Simulation summary

Crystal  Space group  Method  Result
V$_{4}$Ni$_{2}$Rh$_{3}$  C2/m, monoclinic  r²SCAN  occupation n_3d per V atom 3.9; mean energy of the filled vanadium 3d states measured from the Fermi level -2.02 eV; occupation n_3d per Ni atom 8.8; mean energy of the filled nickel 3d states measured from the Fermi level -2.14 eV; occupation n_4d per Rh atom 8.3; mean energy of the filled rhodium 4d states measured from the Fermi level -3.35 eV
K$_{2}$LaCeO$_{4}$  P2/m, monoclinic  r²SCAN+U  E$_{f}$ -2.96 eV per atom